Hf5MoN6 (C2/m) by r²SCAN => cell volume V 273.1 Å³, number of atoms in the cell 24